First-principles data

DFT (r2SCAN) predicts that the CoSn$_2$/4H-SiC(000$\bar{1}$) metal-semiconductor junction has an interface energy of 1.24 J/m2.